Calculated properties

Na6ZnO4 (P63mc)
functional: HSE06
calculated least direct gap: 3.15 eV
density: 3.09 g/cm³
energy above competing phases: 0 meV/atom

Zr(0001) (P63/mmc)/LaYO3(100) (Pnma) interface
functional: r2SCAN+rVV10
shortest distance across: 2.06 Å
interface dipole: 2.59 eV

CdAg2O4 (I41/a, tetragonal), N-for-O substitution, μi fixed by the host's decomposition phases
functional: r2SCAN with HSE06 band edges
formation energy with Fermi level at valence band top (charge 0): 4.49 eV
formation energy with Fermi level at valence band top (charge -1): 6.53 eV

La5SrTe6 (C2/m, monoclinic)
functional: r2SCAN+rVV10
electrons per atom (filled shells, La 5d): 2.2
electrons per atom (filled shells, La 4f): 0.2
band centre from the Fermi level (filled shells, La 4f): -2.06 eV
electrons per atom (filled shells, Te 5s): 1.6
band centre from the Fermi level (filled shells, Te 5s): -12.24 eV
electrons per atom (filled shells, Te 5p): 4.5

In2Pd4YCa (P-6m2, hexagonal)
functional: r2SCAN
volume: 20 Å³ per atom

C16H16I2O14Zn2 (C2, monoclinic)
functional: r2SCAN+rVV10
volume: 11 Å³ per atom

RbBrF (I4/mmm, tetragonal)
functional: HSE06
volume: 28 Å³ per atom

triclinic WCuO4
functional: BLYP
formation energy: -1.7 eV per atom
lab value: formation enthalpy -1105 kJ/mol (298 K)

TaTi4Ge5 (P4/mmm, tetragonal)
functional: PET-OMat-S (machine-learned potential)
volume: 16 Å³ per atom

ordered Mg0.25Zn0.75Se0.25Te0.75 (R3m, rhombohedral)
functional: PBEsol
static dielectric constant: 10

HgZnCd4Se6 (P1, triclinic)
functional: revPBE0
volume: 29 Å³ per atom

AgGeSbO5 (C2/c, monoclinic), O vacancy, 4e site at (0, 0.08, 0.25), most favorable growth conditions for the defect
functional: r2SCAN with HSE06 band edges
formation energy with Fermi level in mid gap: 1.97 eV